ordered Mg0.5Hg0.5Te (No. 115)
functional: r2SCAN and r2SCAN+rVV10
largest Pockels coefficient: 12.4 pm/V
largest n3r: 273 pm/V
largest n3r over the permittivity along the field: 19.7 pm/V

Ba4SbPO (I4mm)
functional: r2SCAN and r2SCAN+rVV10
largest Pockels coefficient: 5.45 pm/V
largest n3r: 109 pm/V
largest n3r over the permittivity along the field: 6.68 pm/V

GaZn2PN4 (No. 82)
functional: r2SCAN meta-GGA
largest Pockels coefficient: 0.71 pm/V
largest n3r: 8.22 pm/V
largest n3r over the permittivity along the field: 0.82 pm/V